Computed values

| Compound | Symmetry | Method | Result |
|---|---|---|---|
| Sc2GaAlN4 | P4/mmm | PET-MAD-S 1.6 (machine-learned potential) | conventional cell volume 81.84 Å³; number of formula units Z 1 |
| GaSb (gallium antimonide) | P4/mmm | DFT (PBE) | conventional cell volume (Z = 1) 48.97 Å³ |
| Ga₅InP₃As₃ | P31m | DFT (PBE) | conventional cell volume (12 atoms) 277.3 Å³ |
| diamond cubic tin | - | RPBE | conventional cell volume 305.2 Å³; number of atoms in the cell 8 |